Simulation summary

* Ga5As4Sb (I-4): PET-OMat-S (machine-learned potential) cell volume 499.4 Å³, number of formula units Z 2, volume per atom 24.97 Å³
* Ag2Mo (Immm): SevenNet-0 (machine-learned potential) cell volume 100.6 Å³, number of atoms in the cell 6
* Bi4Te5S (Cm): r²SCAN+rVV10 cell volume 675.2 Å³, number of formula units Z 2, volume per atom 33.76 Å³
* TlHg2LiS4 (I-42m): DFT-r2SCAN cell volume (Z = 2) 398.2 Å³
* ZnTe (F-43m): PET-OMat-S (machine-learned potential) cell volume 236.3 Å³, number of formula units Z 4
* Mg7CaSi8O24 (P1): DFT-r2SCAN cell volume 426.8 Å³, number of formula units Z 1
* AlV4C3 MAX phase: DFT-r2SCAN cell volume 166.2 Å³, number of formula units Z 2, volume per atom 10.39 Å³
* PbS (P63/mmc): DFT (LDA) cell volume 101.5 Å³, number of formula units Z 2, volume per atom 25.37 Å³